Calculated properties

[r²SCAN] Ca4Mg4Ru3H22 [P-43m]: ΔE(VB1–VB2) = 0.00 eV